Computed values

With r²SCAN, we obtain for the (110) surface of Zn2Ge3O8 [P4332] (ending in half a plane of Ge4O4 over 2 O, from the bulk band edges) a valence band maximum below the vacuum level of 7.68 eV. Calculations on the (100) surface of NaLiTe [P4/nmm] (6.7 Å film) with GGA-PBEsol yield a valence band maximum below the vacuum level of 4.62 eV. With HSE, we obtain for the (100) surface plane of chromatite (calcium chromate) (outermost layer O, subsurface CaCrO2, from the bulk band edges) a valence band maximum below the vacuum level of 8.62 eV. Calculations on the (10-10) surface of AlS3O9Cl3 [P-3] with r2SCAN+rVV10 yield a valence band maximum below the vacuum level of 8.74 eV.